Calculated properties

With DFT-r2SCAN, we obtain for HfScSn4 (No. 38) an E above hull of 17 meV atom⁻¹, a cohesive energy of 4.26 eV per atom, an electronic DOS g(E_F) of 0.33 per eV per atom, a γ_band of 4.68 mJ/(mol K²), a volumetric mass density of 8.37 g/cm^3 and a spin-orbit-corrected formation energy per atom of -0.351 eV per atom. With DFT-r2SCAN, we obtain for LaSiY (No. 129) an E above hull of 47 meV atom⁻¹, a cohesive energy of 4.85 eV per atom, an electronic DOS g(E_F) of 0.53 per eV per atom, a γ_band of 3.75 mJ/(mol K²) and a volumetric mass density of 5.00 g/cm^3. With DFT-r2SCAN, we obtain for Cu2O4P (No. 2) an E above hull of 24 meV atom⁻¹, a cohesive energy of 4.74 eV per atom, an electronic DOS g(E_F) of 0.18 per eV per atom, a γ_band of 2.94 mJ/(mol K²) and a volumetric mass density of 4.53 g/cm^3. Calculations on zircon-type LuVO4 (I41/amd) with r2SCAN, quasi-harmonic to first order, at constant pressure, with the electrons' part, if any yield a r2SCAN isobaric heat capacity at 300 K of 111.6 J/(mol K). Calculations on LuZrCo4 (F-43m) with r2SCAN, quasi-harmonic to first order, at constant pressure, with the electrons' part, if any yield a r2SCAN isobaric heat capacity at 300 K of 148.2 J/(mol K). Calculations on Al2Co2Si (No. 164) (+2% uniaxial strain along [0001], other dimensions held) with PBEsol+DMFT yield a Sommerfeld parameter γ of 8.910 mJ/(mol K²). With PBEsol+DMFT, we obtain for FeGe2 (P42/mnm) a Sommerfeld parameter γ of 0.579 mJ/(mol K²). With DFT-r2SCAN, we obtain for In2IrY6 (No. 38) an E above hull of 44 meV atom⁻¹, a cohesive energy of 4.65 eV per atom, an electronic DOS g(E_F) of 0.86 per eV per atom, a γ_band of 18.27 mJ/(mol K²), a volumetric mass density of 6.28 g/cm^3 and a spin-orbit-corrected formation energy per atom of -0.582 eV per atom. Calculations on GaGeNi2Sr2 (No. 99) with PBEsol+DMFT yield a Sommerfeld parameter γ of 12.414 mJ/(mol K²). With DFT-r2SCAN, we obtain for Li4IrCuGe2 (P-4m2) an E above hull of 26 meV atom⁻¹, a cohesive energy of 3.52 eV per atom, an electronic DOS g(E_F) of 0.33 per eV per atom, a γ_band of 6.16 mJ/(mol K²), a volumetric mass density of 6.84 g/cm^3 and a spin-orbit-corrected formation energy per atom of -0.382 eV per atom. With PBEsol+DMFT, we obtain for CuRhScSi2 (No. 22) a Sommerfeld parameter γ of 7.730 mJ/(mol K²). With DFT-r2SCAN, we obtain for SrCaPd (P21/c) an E above hull of 25 meV atom⁻¹, a cohesive energy of 3.14 eV per atom, an electronic DOS g(E_F) of 0.48 per eV per atom, a γ_band of 3.39 mJ/(mol K²) and a volumetric mass density of 4.08 g/cm^3. Calculations on PdSeO3 (P21/m) with r2SCAN+rVV10 yield a vib. entropy (50 K) of 10.5 J/(mol K), a vib. entropy (100 K) of 31.0 J/(mol K), a vib. entropy (200 K) of 70.5 J/(mol K), a vib. entropy (298 K) of 104.0 J/(mol K), a vib. entropy (600 K) of 178.0 J/(mol K) and a vib. entropy (1000 K) of 238.5 J/(mol K). With PBEsol+DMFT, we obtain for V6WGe (Pm-3) a Sommerfeld parameter γ of 16.752 mJ/(mol K²). With DFT-r2SCAN, we obtain for MgPd12Au3 (P4/mmm) an E above hull of 10 meV atom⁻¹, a cohesive energy of 3.99 eV per atom, an electronic DOS g(E_F) of 1.06 per eV per atom, a γ_band of 40.0 mJ/(mol K²), a volumetric mass density of 12.72 g/cm^3 and a spin-orbit-corrected formation energy per atom of -0.171 eV per atom. With DFT-r2SCAN, we obtain for AuBaSrZn (No. 38) an E above hull of 23 meV atom⁻¹, a cohesive energy of 2.67 eV per atom, an electronic DOS g(E_F) of 0.71 per eV per atom, a γ_band of 6.72 mJ/(mol K²), a volumetric mass density of 6.21 g/cm^3 and a spin-orbit-corrected formation energy per atom of -0.499 eV per atom. With r2SCAN, harmonic, at constant volume, we obtain for Ag3SiTe4 (I-42m) a harmonic heat capacity C_V at 298 K (r2SCAN) of 192.0 J/(mol K). Calculations on BaGeIn (No. 156) with DFT-r2SCAN yield an E above hull of 31 meV atom⁻¹, a cohesive energy of 3.38 eV per atom, an electronic DOS g(E_F) of 0.41 per eV per atom, a γ_band of 2.91 mJ/(mol K²) and a volumetric mass density of 5.66 g/cm^3. Calculations on H8HfSc3 (No. 221) with r2SCAN, harmonic yield an upper edge divided by lower edge of the lowest-frequency gap in the r2SCAN phonon spectrum (set to 1 without a gap) of 1.31, a r2SCAN-calculated energy of zero-point motion of 155.6 meV atom⁻¹ and a vibrational contribution to the entropy at 298 K using the r²SCAN functional of 124 J/(mol K). Calculations on AlGa2Sc6 (No. 71) with DFT-r2SCAN yield an E above hull of 23 meV atom⁻¹, a cohesive energy of 4.18 eV per atom, an electronic DOS g(E_F) of 0.52 per eV per atom, a γ_band of 10.98 mJ/(mol K²) and a volumetric mass density of 3.72 g/cm^3. With r2SCAN+rVV10, we obtain for Cd2HgS3 (No. 36) a heat capacity at constant volume (50 K) of 57.6 J/(mol K), a heat capacity at constant volume (100 K) of 93.6 J/(mol K), a heat capacity at constant volume (200 K) of 128.4 J/(mol K), a heat capacity at constant volume (298 K) of 139.2 J/(mol K), a heat capacity at constant volume (600 K) of 147.0 J/(mol K) and a heat capacity at constant volume (1000 K) of 148.8 J/(mol K). Calculations on Ge2RhY (No. 166) with DFT-r2SCAN yield an E above hull of 76 meV atom⁻¹, a cohesive energy of 5.15 eV per atom, an electronic DOS g(E_F) of 0.42 per eV per atom, a γ_band of 3.92 mJ/(mol K²) and a volumetric mass density of 7.53 g/cm^3. With DFT-r2SCAN, we obtain for bronze-phase titanium dioxide (TiO2) a vib. entropy (50 K) of 1.5 J/(mol K), a vib. entropy (100 K) of 9.0 J/(mol K), a vib. entropy (200 K) of 30.0 J/(mol K), a vib. entropy (298 K) of 49.5 J/(mol K), a vib. entropy (600 K) of 93.3 J/(mol K) and a vib. entropy (1000 K) of 129.3 J/(mol K). Experimentally, TiO2 (rutile, P42/mnm) has a standard entropy of 51 J/(mol K) (298 K). Calculations on Y2IrPd3 (R-3m) with PBEsol+DMFT yield a Sommerfeld parameter γ of 10.248 mJ/(mol K²). Calculations on B4Nb3Ta3 (No. 38) with DFT-r2SCAN yield an E above hull of 5 meV atom⁻¹, a cohesive energy of 7.52 eV per atom, an electronic DOS g(E_F) of 0.25 per eV per atom, a γ_band of 5.9 mJ/(mol K²), a volumetric mass density of 11.39 g/cm^3 and a spin-orbit-corrected formation energy per atom of -0.724 eV per atom. With DFT-r2SCAN, we obtain for Ni61Si23Mg16 metallic glass (remark: a learned potential made the glass) a phonon entropy at 300 K of 3.27 k_B per atom and a zero-point energy of 42.4 meV atom⁻¹. Calculations on Sc8P3NSe4 (R-3m) with DFT-r2SCAN yield an E above hull of 85 meV atom⁻¹, a cohesive energy of 5.39 eV per atom, an electronic DOS g(E_F) of 0.39 per eV per atom, a γ_band of 14.7 mJ/(mol K²) and a volumetric mass density of 4.37 g/cm^3. Calculations on CuIr3 (No. 12) with DFT-r2SCAN yield an E above hull of 55 meV atom⁻¹, a cohesive energy of 6.26 eV per atom, an electronic DOS g(E_F) of 0.69 per eV per atom, a γ_band of 6.48 mJ/(mol K²), a volumetric mass density of 19.45 g/cm^3 and a spin-orbit-corrected formation energy per atom of 0.050 eV per atom. Calculations on Cd4Te3Se (R3m) with r2SCAN+rVV10 yield a heat capacity at constant volume (50 K) of 102.4 J/(mol K), a heat capacity at constant volume (100 K) of 160.0 J/(mol K), a heat capacity at constant volume (200 K) of 188.0 J/(mol K), a heat capacity at constant volume (298 K) of 194.4 J/(mol K), a heat capacity at constant volume (600 K) of 198.4 J/(mol K) and a heat capacity at constant volume (1000 K) of 199.2 J/(mol K). With DFT-r2SCAN, we obtain for Fe3RuIr4 (Pmma) an E above hull of 71 meV atom⁻¹, a cohesive energy of 6.19 eV per atom, an electronic DOS g(E_F) of 0.70 per eV per atom, a γ_band of 13.20 mJ/(mol K²), a volumetric mass density of 16.03 g/cm^3 and a spin-orbit-corrected formation energy per atom of -0.094 eV per atom. Calculations on CrPt9Ga2 (P4/mmm) with DFT-r2SCAN yield an E above hull of 20 meV atom⁻¹, a cohesive energy of 5.44 eV per atom, an electronic DOS g(E_F) of 0.97 per eV per atom, a γ_band of 27.5 mJ/(mol K²), a volumetric mass density of 18.09 g/cm^3 and a spin-orbit-corrected formation energy per atom of -0.388 eV per atom. Calculations on titanium monoboride (TiB) (No. 62) with PBEsol+DMFT yield a Sommerfeld parameter γ of 2.670 mJ/(mol K²). When TiB (Pnma) is measured, the Sommerfeld coefficient is 2.96 mJ/(mol K²).